{"formula": "tetragonal Nb1 P2 Ta1", "sg": "P4/mmm, tetragonal", "xc": "DFT-PBEsol", "cell volume [Å³]": 63.18, "number of atoms in the cell": 4}
{"formula": "hexagonal close-packed Ni", "xc": "DFT-PBEsol", "cell volume [Å³]": 20.78, "number of atoms in the cell": 2}
{"formula": "orthorhombic Al2 Ga1 P3", "sg": "Imm2, orthorhombic", "xc": "GFN1-xTB (tight binding)", "cell volume (Z = 2) [Å³]": 260.9}
{"formula": "trigonal Be2 C1 Ga1 Ta3", "sg": "P3m1, trigonal", "xc": "DFT (r2SCAN)", "cell volume [Å³]": 95.97, "number of formula units Z": 1, "volume per atom [Å³]": 13.71}